When Ba2ScBiO6 (space group P4/mmm) is calculated with DFT-PBE, the unit cell volume (Z = 1) is 154.8 Å³.
When LiAgI2 (space group P-4m2) is calculated with r²SCAN+rVV10, the unit cell volume (8 atoms) is 266.2 Å³.
When Cs2HfBr2I4 (space group C2/m) is calculated with DFT (r2SCAN), the unit cell volume is 775.4 Å³ and the number of formula units Z is 2.
We ran DFT (r2SCAN) on CuAlF6 (space group R-3) and found that its unit cell volume (hexagonal axes) is 254.0 Å³, its number of atoms in the cell is 24 and its volume per atom is 10.58 Å³.